{"formula": "NpRu2", "sg": "Fd-3m", "xc": "r2SCAN", "net magnetic moment μ [μ_B/atom]": 0.78}
{"formula": "Y₃AsO₆", "sg": "Cmc2₁", "xc": "r²SCAN shifted to the HSE06 gap", "refractive index extrapolated to infinite wavelength": 1.97, "high-frequency dielectric constant ε∞": 3.89, "index of refraction at 589 nm": 2.01, "birefringence Δn at long wavelengths": 0.045, "refractive-index anisotropy at 589 nm": 0.048, "Abbe no.": 32}
{"formula": "silicon carbide (110) (F4̄3m) grown on tetragonal calcium peroxide (001)", "xc": "r²SCAN+rVV10 with HSE06 band edges", "valence band offset ΔEv (positive if lower in CaO₂) [eV]": 0.644, "conduction band offset ΔEc (positive if lower in CaO₂) [eV]": -2.24}
{"formula": "HfFeHg₄ intermetallic", "sg": "F4̄3m", "xc": "mBEEF", "calculated energy gap [eV]": 0.00}
{"formula": "magnesium palladium antimonide Mg₂Pd₅Sb", "sg": "Pbam", "xc": "r2SCAN", "CIELAB lightness L*": 82, "a* value": -2, "CIELAB yellow-blue coordinate b*": 4, "CIE 1976 a,b chroma": 5}
{"formula": "CaLa₂In₂ intermetallic", "sg": "P4/mbm", "xc": "r2SCAN", "magnitude of CQ(La) [MHz]": 53.4, "position of the highest-frequency peak in the lanthanum NQR spectrum [MHz]": 11.3, "electric field gradient Vzz at In [×10²¹ V/m²]": -5.28, "In quadrupolar asymmetry parameter ηQ": 0.06, "magnitude of CQ(In) [MHz]": 98.6, "position of the highest-frequency peak in the indium NQR spectrum [MHz]": 16.4}
{"formula": "Y₃NiPt₂ intermetallic", "sg": "P2₁/m", "xc": "r2SCAN", "bare plasma frequency ωpl [eV]": 3.17, "√⟨v_F²⟩ [×10⁵ m/s]": 3.55, "ρλ [×10⁻¹⁶ Ω m²]": 18.6, "lowest free-carrier plasma energy [eV]": 2.64, "largest principal value of ωp [eV]": 3.68, "product of resistivity and electron mean free path along the most favourable axis [×10⁻¹⁶ Ω m²]": 14.5}
{"formula": "CoLi₂GeO₄", "sg": "Pc", "xc": "r²SCAN+U", "Ge–O nearest-neighbor distance [angstrom]": 1.76, "Li–O nearest-neighbor distance [angstrom]": 1.93, "Co–O nearest-neighbor distance [angstrom]": 1.97}
{"formula": "Sc₄Ca₂As₃O₂", "sg": "I4/mmm", "xc": "r2SCAN", "K0 [GPa]": 91}
{"formula": "Cm(CO₃)F", "sg": "P6̄2m", "xc": "r2SCAN", "splitting between the top valence band and the next same-spin band [eV]": 0.00}
{"formula": "Ru2Rh", "sg": "C2/m", "xc": "r2SCAN", "abs. cross section per particle volume (small sphere in water, 400–700 nm) [μm²/μm³]": 5.6, "abs. cross section per particle volume (small sphere in water, 700–1350 nm) [μm²/μm³]": 2.3}
{"formula": "BaSr2Sc2O6", "sg": "I4/mmm", "case": "holes", "xc": "HSE06 + SOC", "Seebeck coefficient α for a doping density of 1e+18/cm³ at 600 K [μV K⁻¹]": 685, "Seebeck coefficient α for a doping density of 1e+19/cm³ at 600 K [μV K⁻¹]": 488, "Seebeck coefficient α for a doping density of 1e+20/cm³ at 600 K [μV K⁻¹]": 294, "Seebeck coefficient α for a doping density of 1e+21/cm³ at 600 K [μV K⁻¹]": 126}
{"formula": "InGe₂S", "sg": "P3̄m1", "xc": "r²SCAN+rVV10", "G [GPa]": 27, "Young's modulus of elasticity [GPa]": 67}
{"formula": "In₂SeS", "sg": "R3m", "xc": "r²SCAN+rVV10", "elastic tensor component C11 [GPa]": 80.5, "elastic tensor component C12 [GPa]": 32.4, "elastic tensor component C13 [GPa]": 20.1, "elastic tensor component C33 [GPa]": 45.0, "elastic tensor component C44 [GPa]": 14.8, "elastic tensor component C14 [GPa]": 0.3}
{"formula": "C₆H₁₆FeN₂O₆P₂", "sg": "P1̄", "xc": "r²SCAN+rVV10", "distance to the convex hull [meV/atom]": 426, "E_coh per atom [eV atom⁻¹]": 4.09, "crystallographic density Dx [g cm⁻³]": 1.81}
{"formula": "Zr₅Pb₃Sn intermetallic", "sg": "P6₃/mcm", "xc": "r2SCAN", "bulk resistivity times mean free path along the axis where the product is largest [×10⁻¹⁶ Ω m²]": 33.6}